Computed values

DFT-r2SCAN predicts that SrIrP (P213) has a 1D u_rms(Sr) at 0 K of 0.042 Å, a 1D u_rms(Ir) at 0 K of 0.031 Å and a 1D u_rms(P) at 0 K of 0.046 Å.
r2SCAN+U gives MnFeTi(PO4)3 (R3c) a 1D u_rms(Mn) at 0 K of 0.049 Å, a 1D u_rms(Fe) at 0 K of 0.039 Å, a 1D u_rms(Ti) at 0 K of 0.038 Å, a 1D u_rms(P) at 0 K of 0.039 Å and a 1D u_rms(O) at 0 K of 0.060 Å.
r2SCAN+U predicts that NaCoF3 (#63) has a 1D u_rms(Na) at 0 K of 0.068 Å, a 1D u_rms(Co) at 0 K of 0.042 Å and a 1D u_rms(F) at 0 K of 0.062 Å.
DFT-r2SCAN predicts that Mg2ZnO3 (#164) has a 1D u_rms(Mg) at 0 K of 0.047 Å, a 1D u_rms(Zn) at 0 K of 0.040 Å and a 1D u_rms(O) at 0 K of 0.052 Å.
DFT-r2SCAN predicts that CuPtPS2 (#36) has a 1D u_rms(Cu) at 0 K of 0.048 Å, a 1D u_rms(Pt) at 0 K of 0.027 Å, a 1D u_rms(P) at 0 K of 0.041 Å and a 1D u_rms(S) at 0 K of 0.045 Å.
DFT-r2SCAN gives Ca2BN2F (#62) a 1D u_rms(Ca) at 0 K of 0.049 Å, a 1D u_rms(B) at 0 K of 0.058 Å, a 1D u_rms(N) at 0 K of 0.062 Å and a 1D u_rms(F) at 0 K of 0.063 Å.
r2SCAN+rVV10 predicts that Cs2CeCl6 (cesium hexachlorocerate(IV)) (#164) has a 1D u_rms(Cs) at 0 K of 0.052 Å, a 1D u_rms(Ce) at 0 K of 0.040 Å and a 1D u_rms(Cl) at 0 K of 0.069 Å.
DFT-r2SCAN gives Sr2ZnAsN (#11) a 1D u_rms(Sr) at 0 K of 0.042 Å, a 1D u_rms(Zn) at 0 K of 0.044 Å, a 1D u_rms(As) at 0 K of 0.044 Å and a 1D u_rms(N) at 0 K of 0.062 Å.
r2SCAN+rVV10 predicts that La2AgAlTe5 (#36) has a 1D u_rms(Ag) at 0 K of 0.060 Å, a 1D u_rms(La) at 0 K of 0.040 Å, a 1D u_rms(Al) at 0 K of 0.055 Å and a 1D u_rms(Te) at 0 K of 0.041 Å.
DFT-r2SCAN gives PrPO4 (P21/c) a 1D u_rms(Pr) at 0 K of 0.032 Å, a 1D u_rms(P) at 0 K of 0.039 Å and a 1D u_rms(O) at 0 K of 0.057 Å.
DFT-r2SCAN gives 24R-silicon carbide a 1D u_rms(Si) at 0 K of 0.039 Å and a 1D u_rms(C) at 0 K of 0.047 Å.
DFT-r2SCAN predicts that WCoP2 (#194) has a 1D u_rms(W) at 0 K of 0.026 Å, a 1D u_rms(Co) at 0 K of 0.039 Å and a 1D u_rms(P) at 0 K of 0.042 Å.
DFT-r2SCAN gives elpasolite Rb2NaAlF6 a 1D u_rms(Rb) at 0 K of 0.047 Å, a 1D u_rms(Na) at 0 K of 0.063 Å, a 1D u_rms(Al) at 0 K of 0.046 Å and a 1D u_rms(F) at 0 K of 0.064 Å.
r2SCAN+U gives CrVF6 (#148) a 1D u_rms(Cr) at 0 K of 0.038 Å, a 1D u_rms(V) at 0 K of 0.038 Å and a 1D u_rms(F) at 0 K of 0.061 Å.
DFT-r2SCAN predicts that Ba2CuSi2O7 (#113) has a 1D u_rms(Ba) at 0 K of 0.038 Å, a 1D u_rms(Cu) at 0 K of 0.044 Å, a 1D u_rms(Si) at 0 K of 0.042 Å and a 1D u_rms(O) at 0 K of 0.061 Å.
DFT-r2SCAN gives CsNbF6 (cesium hexafluoroniobate) (#148) a 1D u_rms(Cs) at 0 K of 0.052 Å, a 1D u_rms(Nb) at 0 K of 0.047 Å and a 1D u_rms(F) at 0 K of 0.082 Å.